First-principles data

1. MnCoPtAl (space group P4/nmm): DFT-r2SCAN total magnetic moment 5.01 μB/formula unit
2. Sm2MoSiO8 (space group I-4): DFT-r2SCAN (remark: 4f moments left out) total magnetic moment 0.00 μB/formula unit
3. SrCaRuCuO6 (space group R3): DFT-r2SCAN (remark: another spin order may be lower) total magnetic moment 4.12 μB/formula unit
4. Sc2GaVO6 (space group Ibca): r2SCAN+U total magnetic moment 0.00 μB/formula unit
5. Ti4N3 (space group I4/mmm): DFT-r2SCAN total magnetic moment 0.00 μB/formula unit
6. TbBiF6 (space group Fm-3m): DFT-r2SCAN (remark: 4f moments left out) total magnetic moment 0.00 μB/formula unit
7. Sr4RhO6 (space group R-3c): DFT-r2SCAN total magnetic moment 1.00 μB/formula unit
8. Tl3MoBrF5 (space group Cm): r2SCAN+U (remark: the magnetic order is undecided) total magnetic moment 3.0 μB/formula unit
9. cubic perovskite barium iridium trioxide: revPBE+D3 total magnetic moment 0.00 μB/formula unit
10. spinel Lu2CdS4: DFT-HSE06 total magnetic moment 0.00 μB/formula unit
11. NiPd3 (space group P4/nmm): DFT-r2SCAN total magnetic moment 1.8 μB/formula unit
12. LiMn6Ge4Si2 (space group P6/mmm): DFT-PBE total magnetic moment 12.21 μB/formula unit
13. BaNiS2O8 (space group R-3): PBE0 (remark: another spin order may be lower) total magnetic moment 2.00 μB/formula unit
14. YWC2 (space group Pnma): DFT-r2SCAN total magnetic moment 0.00 μB/formula unit
15. CaGe4O9 (space group P321): DFT-HSE06 total magnetic moment 0.00 μB/formula unit
16. Sc2Nb2AlC2Cl (space group P-6m2): DFT-r2SCAN total magnetic moment 0.00 μB/formula unit
17. MnAgGa2Te4 (space group I-42m): DFT-HSE06 (remark: another spin order may be lower) total magnetic moment 4.58 μB/formula unit
18. Ba11Sr3 (space group Immm): DFT-r2SCAN total magnetic moment 2.5 μB/formula unit
19. NaCl-type cerium mononitride: DFT-r2SCAN (remark: the magnetic order is undecided) total magnetic moment 0.69 μB/formula unit
20. Sr3Au2Fe2O5Se2 (space group I4/mmm): r2SCAN+SOC (remark: another spin order may be lower) total magnetic moment 9.02 μB/formula unit
21. Ni3Pd (space group Pmm2): DFT-r2SCAN total magnetic moment 2.7 μB/formula unit
22. Y2ScB5 (space group Cmcm): DFT-PBE total magnetic moment 0.00 μB/formula unit
23. In6ReO12 (space group R-3): DFT-r2SCAN total magnetic moment 0.00 μB/formula unit
24. lanthanum tantalum oxynitride (space group Fmmm): DFT-r2SCAN total magnetic moment 0.00 μB/formula unit
25. thallium indium selenide (space group P63/mmc): DFT-r2SCAN total magnetic moment 0.00 μB/formula unit
26. CoPdNi2N (space group P4/mmm): DFT-PBEsol (remark: not the ground state) total magnetic moment 0.00 μB/formula unit
27. hexagonal Laves phase ZrOs2: DFT-r2SCAN total magnetic moment 0.00 μB/formula unit
28. Mg2Co10As3P (space group C2): HSEsol (remark: another spin order may be lower) total magnetic moment 14.25 μB/formula unit
29. CdIn4Sb4S (space group R3m): DFT-r2SCAN total magnetic moment 0.00 μB/formula unit
30. zinc tetracyanonickelate(II) (space group P4/nmm): DFT-r2SCAN total magnetic moment 0.00 μB/formula unit
31. RbAuSn3 (space group I4mm): DFT-r2SCAN total magnetic moment 0.00 μB/formula unit
32. Mn2CoBi3S6 (space group C2/m): DFT-HSE06 (remark: another spin order may be lower) total magnetic moment 8.38 μB/formula unit